First-principles data

## LaInN2 in Pmc21, orthorhombic
HSE06 hybrid DFT results
calculated minimum direct band gap: 2.16 eV
mass per unit volume: 6.37 g cm⁻³

## Ba2Zn2Si3 in Cmcm, orthorhombic
r2SCAN meta-GGA results
ΔH_f: -0.32 eV atom⁻¹

## CeSi2 in I41/amd, tetragonal
r2SCAN meta-GGA results
modulus of elasticity in shear: 37.7 GPa
modulus of elasticity: 97.8 GPa
lateral contraction ratio ν: 0.30
mass per unit volume: 5.34 g cm⁻³
bulk modulus B: 77.0 GPa
elastic anisotropy index Aᵁ: 0.50
measured: density = 5.31 g/cm³ (body-centred tetragonal)

## VB2/SiGe(100) interface
r²SCAN with HSE06 band edges results
remark: this method failed its lab check
n-type SBH: 0.63 eV
p-type SBH: 0.40 eV

## BaBiO3(111)/AlInAs2(112) [zincblende (110)] interface
r²SCAN+rVV10 results
work of separation (WoS): 1.79 J/m^2
shortest nearest-neighbour distance across the interface: 1.74 angstrom
interface dipole Δ: -0.47 eV

## K3Cu3Nb2S8 in C2/c
r²SCAN+rVV10 results
ΔH_f: -1.10 eV atom⁻¹

## SiTeS in Ima2
rVV10 results
average electron effective mass: 0.42 m_e

## TlCuNpS3 in Cmcm, orthorhombic
r2SCAN meta-GGA results
m*_DOS (electrons): 2.8 m_e
N_c at 300 K: 1.2e+20 cm^-3
energy of the next same-spin conduction band above the lowest conduction band: 0.00 eV
energy offset to the CBM of the other spin channel: 0.74 eV
effective mass of a hole (m*_h): 3.1 m_e
hole DOS effective mass: 4.3 m_e

## 2D heterostructure InOBr/In2Se3-tet
r²SCAN+rVV10 results
interface binding energy: 9.98 meV/Å^2
interface spacing: 3.48 angstrom
interface dipole Δ: -0.00167 eV

## KLaSn2O6 in Imm2
BEEF-vdW results
ΔH_f: -2.15 eV atom⁻¹

## Sn0.625V0.375O2 in P42/mnm, tetragonal, random solid solution
r²SCAN+U results
ΔH_mix: 32.0 meV atom⁻¹
regular solution parameter Ω: 0.410 eV per shared site
total spin moment per atom: 0.12 μB/atom
mass per unit volume: 6.17 g cm⁻³
volume expansion relative to Vegard's rule: 0.3 %

## LiAsF6 in Fm-3m, cubic
r2SCAN meta-GGA results
static k value: 5.1

## ScMgCu4Ga2 in P4/mmm, tetragonal
r2SCAN meta-GGA results
NN Cu–Ga separation: 2.62 angstrom
NN Mg–Cu separation: 2.62 angstrom
NN Sc–Cu separation: 2.65 angstrom

## NaZnAsO4 in I-4, tetragonal, -1% uniaxial strain along [100]
HSEsol results
calculated electronic band gap: 4.91 eV

## Cs2BaIn2I6 in C2/m, monoclinic
r²SCAN+rVV10 results
Ba quadrupolar coupling constant C_Q (absolute value): 15.7 MHz
highest nuclear quadrupole resonance frequency of barium: 8.68 MHz
V_zz at the In nucleus: 4.62 ×10²¹ V/m²
asymmetry parameter of the electric field gradient at In: 0.78
In quadrupolar coupling constant C_Q (absolute value): 86.3 MHz
highest nuclear quadrupole resonance frequency of indium: 13.7 MHz

## PdTi2S4 in Fd-3m, cubic
r2SCAN meta-GGA results
L*: 74
CIELAB red-green coordinate a*: 5
colour coordinate b*: 15
chroma C*: 16

## Cu2ZnTiS4 in P-42m, tetragonal
HSE06 hybrid DFT results
volume: 19.2 Å³/atom

## WVS2Se2 in P1, triclinic
DFT-LDA results
electronic density of states near the Fermi level (within about 0.4 eV): 0.538 states/eV per atom

## Zn2GeS4 in I-42m, temperature: 300
Boltzmann equation in r²SCAN results
r2SCAN BTE lattice thermal conductivity at 300 K, averaged over x, y and z: 12.42 W/mK
lowest directional κ_L at 300 K (r2SCAN): 10.3 W/mK
max-to-min anisotropy ratio of the phonon thermal conductivity at 300 K from r²SCAN BTE calculations: 1.62
average relative linewidth ⟨Γ/ω⟩ at 300 K from the r2SCAN phonon Boltzmann equation: 1.40 %
Wigner coherence term as a fraction of the total lattice thermal conductivity at 300 K (r2SCAN, Boltzmann transport): 1.00 %

## Ni3SbSn2 in P6/mmm, hexagonal
GGA-PBEsol results
softest optical mode frequency at q = 0 (negative if unstable): 48.00 cm⁻¹

## Rb7Au5H2 in Immm, orthorhombic
r2SCAN meta-GGA results
V_zz at the H nucleus: 1.25 ×10²¹ V/m²
asymmetry parameter of the electric field gradient at H: 0.06
H quadrupolar coupling constant C_Q (absolute value): 0.087 MHz
highest nuclear quadrupole resonance frequency of hydrogen: 0.066 MHz

## ScSI in R-3m, rhombohedral
optB88-vdW results
volume: 27.6 Å³/atom

## Sc2FePtC in P4/mmm, tetragonal
r2SCAN meta-GGA results
V_zz at the C nucleus: -1.96 ×10²¹ V/m²
asymmetry parameter of the electric field gradient at C: 0.00

## SiO2 in P212121, orthorhombic, Be_Si center (site 2 of 2), 12.5% Be
HSE06 hybrid DFT results
calculated maximum gap around the Fermi energy: 4.957 eV
calculated energy gap between occupied and unoccupied states: 1.026 eV
total spin magnetic moment of the cell: 2 Bohr magnetons
highest spin moment of any atom: 0.426 Bohr magnetons
measured: undoped SiO2 (phase not stated): band gap = 9.0 eV (indirect)